Q: What does MACE-MPA-0 (machine-learned potential) give for the point defect Bi_{Sb} (next to 4 Ga) in AlAsGaSb (space group P3m1, #156) (1 in every 9 substituted)?
A: The substitution energy is 0.48 eV.

Q: What does r2SCAN with HSE06 band edges give for Si on B's site in Li4CaB10O16(OH)4 (space group Pnc2) (site 2b at 0.5 0 0.97, in the growth that favours it most)?
A: The formation energy with Fermi level at valence band top (charge +1) is -2.02 eV.

Task: estimate the r2SCAN meta-GGA result for Rh3Ti5 (space group P4/mmm, #123).
Answer: bulk modulus 178 GPa

Q: What does HSE06 hybrid DFT give for Al3Pt (space group Pm-3m, #221)?
A: The lowest optical phonon at the zone centre (negative if imaginary) is 98.60 cm⁻¹.